Q: What does PBEsol give for BeSe (P63/mmc, hexagonal)?
A: The volume of the conventional unit cell (4 atoms) is 58.10 Å³.

Q: What does SOGGA give for ZnHg2Te3 (I-4m2, tetragonal)?
A: The volume of the conventional unit cell (Z = 2) is 381.8 Å³.

Q: What does PBEsol give for NbMn4Al8 (I4/mmm)?
A: The volume of the conventional unit cell (26 atoms) is 353.1 Å³.

Q: What does PBEsol give for Mn2PtCu (F222, orthorhombic) (remark: not the ground state)?
A: The volume of the conventional unit cell is 213.0 Å³, the number of atoms in the cell is 16 and the volume per atom is 13.31 Å³.